{"formula": "SrZn2As2O8", "sg": "P21/c", "case": "Zn vacancy, site 4e at 0.43 0.07 0.72", "xc": "r2SCAN with HSE06 band edges", "remark": "further charges may be stable", "(2+/0) CTL above the VBM [eV]": 1.18, "(2+/0) CTL below the CBM [eV]": 3.90, "(1-/2-) CTL above the VBM [eV]": 2.67, "(1-/2-) CTL below the CBM [eV]": 2.41}
{"formula": "Ca5B3O9F", "sg": "Cm", "case": "O vacancy, site 4b at 0.43 0.23 0.24", "xc": "DD-RSH-CAM", "remark": "further charges may be stable", "(2+/1+) CTL above the VBM [eV]": 4.71, "(2+/1+) CTL below the CBM [eV]": 3.64, "(1+/0) CTL above the VBM [eV]": 5.11, "donor ionization energy (1+/0) [eV]": 3.25}
{"formula": "4H-SiC", "sg": "P63mc", "case": "N on C's site next to O on C's site", "xc": "DFT-HSE06", "(3+/2+) CTL above the VBM [eV]": 1.64, "(3+/2+) CTL below the CBM [eV]": 1.50, "(2+/1+) CTL above the VBM [eV]": 1.72, "(2+/1+) CTL below the CBM [eV]": 1.42, "(1+/1-) CTL above the VBM [eV]": 2.88, "(1+/1-) CTL below the CBM [eV]": 0.26}
{"formula": "Al2Ag2SeS3", "sg": "C2", "case": "Se-on-Al antisite", "xc": "DFT-HSE06", "remark": "further charges may be stable", "(1+/0) CTL above the VBM [eV]": 0.89, "donor ionization energy (1+/0) [eV]": 2.03, "acceptor ionization energy (0/1-) [eV]": 1.26, "(0/1-) CTL below the CBM [eV]": 1.65, "(1-/3-) CTL above the VBM [eV]": 2.67, "(1-/3-) CTL below the CBM [eV]": 0.24}
{"formula": "LaPS", "sg": "Pnma", "case": "Cl incorporated on the S sublattice, site 4c at 0.01 0.25 0.31", "xc": "DFT-HSE06", "(1+/0) CTL above the VBM [eV]": 0.72, "donor ionization energy (1+/0) [eV]": 0.02}
{"formula": "BN", "sg": "F-43m", "case": "Mg on B's site next to O on N's site", "xc": "PBE0", "remark": "at or just beyond a band edge in HSE06", "(0/2-) CTL above the VBM [eV]": 6.31, "(0/2-) CTL below the CBM [eV]": 0.25}
{"formula": "rutile tin dioxide", "case": "Zn incorporated on the Sn sublattice next to Zn incorporated on the Sn sublattice", "xc": "PBE0", "remark": "the host may rearrange around Zn_Sn–Zn_Sn(0); the host may rearrange around Zn_Sn–Zn_Sn(-1)", "acceptor ionization energy (0/1-) [eV]": 1.65}
{"formula": "BiSb3Se6", "sg": "P21/m", "case": "Bi vacancy", "xc": "r2SCAN+rVV10 with HSE06 band edges", "remark": "further charges may be stable", "(1+/3-) CTL above the VBM [eV]": 0.07, "(1+/3-) CTL below the CBM [eV]": 0.76}